Ca4Bi2O (I4/mmm), Tm on Ca's site, site 4c at 0 0.5 0 by r2SCAN+rVV10 with HSE06 band edges (remark: further charges may be stable; 4f levels left out) => (+1/0) donor level above the valence band 1.42 eV, (+1/0) donor level below the conduction band 0.01 eV
Lu3AlO6 (Cmc21), H in an interstitial position by hybrid DFT (HSE06) => (+1/-1) transition level above the valence band 3.45 eV, (+1/-1) transition level below the conduction band 2.34 eV
amorphous InGaZnO4, interstitial Au, mean over sites by DFT (r2SCAN) (remark: the same calculation in HSE06 failed its lab check; a learned potential made the glass) => (+3/+2) triple donor level above the valence band 0.63 eV, (+2/+1) double donor level above the valence band 0.25 eV, (+1/0) donor level above the valence band 2.36 eV, (0/-1) acceptor level above the valence band 1.40 eV, (+3/+1) transition level above the valence band 0.44 eV, (+1/-1) transition level above the valence band 1.93 eV
amorphous Ta2O5, Se substituting for O, site-averaged by hybrid DFT (HSE06) (remark: this method failed its lab check; a learned potential made the glass) => (+2/0) transition level above the valence band 2.73 eV, (+2/0) transition level below the conduction band 2.16 eV
ScAl3N4 (Cm), Mg substituting for Sc by r2SCAN with HSE06 band edges => (0/-1) acceptor level above the valence band 1.17 eV, (0/-1) acceptor level below the conduction band 3.85 eV
SrSeO3 (P21/c), Y substituting for Sr by hybrid DFT (HSE06) => (+1/-1) transition level above the valence band 3.65 eV, (+1/-1) transition level below the conduction band 2.24 eV
Pb2(SO4)F2 (C2/c), Dy on Pb's site by hybrid DFT (HSE06) (remark: 4f levels left out) => (+1/-1) transition level above the valence band 4.05 eV, (+1/-1) transition level below the conduction band 1.00 eV
InAl2Sb3 (Cc), Sn substituting for In by hybrid DFT (HSE06) => (+1/0) donor level above the valence band 1.34 eV, (+1/0) donor level below the conduction band 0.28 eV, (0/-1) acceptor level above the valence band 1.52 eV, (0/-1) acceptor level below the conduction band 0.10 eV
La2MgGeO6 (R-3), O vacancy by r2SCAN with HSE06 band edges => (+2/0) transition level above the valence band 3.32 eV, (+2/0) transition level below the conduction band 2.67 eV
tetragonal rutile SnO2, pair made of N substituting for O and H in an interstitial position by PBE0 (remark: N_O–H_i(+5) may not be converged; the host may rearrange around N_O–H_i(+5)) => (+5/+2) transition level above the valence band 0.88 eV
Sc2WO6 (P42/mnm), N substituting for O, 8j site at (0.31, 0.31, 0.35) by r2SCAN with HSE06 band edges => (0/-1) acceptor level above the valence band 1.22 eV, (0/-1) acceptor level below the conduction band 2.71 eV
Ga3AlN4 (Pm), H in an interstitial position by r2SCAN with HSE06 band edges => (+1/-1) transition level above the valence band 2.87 eV, (+1/-1) transition level below the conduction band 0.85 eV
ZnRhF5 (C2/c), interstitial H by r2SCAN with HSE06 band edges => (+1/0) donor level above the valence band 2.01 eV, (+1/0) donor level below the conduction band 1.22 eV
Na3SiSe4 (P21/c), Si-site vacancy, Wyckoff 4e, x = 0.11, y = 0.22, z = 0.03 by hybrid DFT (HSE06) => (0/-1) acceptor level above the valence band 2.09 eV, (0/-1) acceptor level below the conduction band 0.64 eV
monoclinic Dy2O3 (C2/m), S on O's site, site 2a at 0 0 0 by r2SCAN with HSE06 band edges (remark: further charges may be stable; 4f levels left out) => (+3/+2) triple donor level above the valence band 0.47 eV, (+3/+2) triple donor level below the conduction band 5.09 eV, (+2/+1) double donor level above the valence band 0.77 eV, (+2/+1) double donor level below the conduction band 4.79 eV, (+1/0) donor level above the valence band 0.85 eV, (+1/0) donor level below the conduction band 4.71 eV
SrNiF6 (R-3m), Li substituting for Sr by DD-RSH-CAM => (0/-1) acceptor level above the valence band 2.23 eV, (0/-1) acceptor level below the conduction band 5.12 eV
Ba2YHO3 (P4/nmm), O-site vacancy, 2c (0.25, 0.25, 0.92) by r2SCAN with HSE06 band edges (remark: further charges may be stable) => (+2/+1) double donor level above the valence band 2.90 eV, (+2/+1) double donor level below the conduction band 1.69 eV, (+1/0) donor level above the valence band 3.57 eV, (+1/0) donor level below the conduction band 1.02 eV
wolframite-type MgMoO4 (P2/c), Nb substituting for Mo by hybrid DFT (HSE06) => (0/-1) acceptor level above the valence band 1.08 eV, (0/-1) acceptor level below the conduction band 2.86 eV
Hg2PBrCl (C2/m), S substituting for Cl by hybrid DFT (HSE06) => (+3/+1) transition level above the valence band 0.29 eV, (+3/+1) transition level below the conduction band 1.85 eV, (+1/-1) transition level above the valence band 0.90 eV, (+1/-1) transition level below the conduction band 1.23 eV
BaAgScS3 (Pnma), Ag-site vacancy by hybrid DFT (HSE06) => (0/-1) acceptor level above the valence band 0.15 eV, (0/-1) acceptor level below the conduction band 1.73 eV
TiSnO4 (Cm), Sn-site vacancy, position 2a, x/a = 0.68, y/b = 0, z/c = 0.65 by r2SCAN with HSE06 band edges => (+1/0) donor level above the valence band 1.17 eV, (+1/0) donor level below the conduction band 2.50 eV, (0/-1) acceptor level above the valence band 1.29 eV, (0/-1) acceptor level below the conduction band 2.38 eV
hexagonal La2O3, pair made of a La-site vacancy and H in an interstitial position by DFT (r2SCAN) (remark: the host may rearrange around v_La–H_i(+1); the host may rearrange around v_La–H_i(0)) => (+1/0) donor level above the valence band 0.27 eV
monoclinic ZrO2, pair made of Hf substituting for Zr and Mg substituting for Zr by hybrid DFT (HSE06) => (0/-2) transition level above the valence band 1.34 eV, (0/-2) transition level below the conduction band 3.86 eV
Na3Cd2AsO6 (C2/m), Li on Cd's site by r2SCAN with HSE06 band edges (remark: further charges may be stable) => (0/-1) acceptor level above the valence band 1.15 eV, (0/-1) acceptor level below the conduction band 1.82 eV